First-principles data

NbV4In in F-43m; r2SCAN; Nb 4d electron count per atom (filled states) 4.4; EF-referenced center of mass of the occupied Nb 4d partial DOS -1.74 eV; V 3d electron count per atom (filled states) 4.0; EF-referenced center of mass of the occupied V 3d partial DOS -1.52 eV; In 5s electron count per atom (filled states) 1.1; EF-referenced center of mass of the occupied In 5s partial DOS -6.73 eV
NaSc2PaO6 in R3; r2SCAN + spin-orbit coupling; valence-band spin splitting 170 meV; spin splitting of the conduction band 46 meV